Simulation summary

Crystal	Space group	System	Functional	LDA energy relative to the mixture of competing phases [meV/atom]
stannite Cu2HgGeTe4	I-42m	compare: mixture	LDA against the same mixture relaxed again	8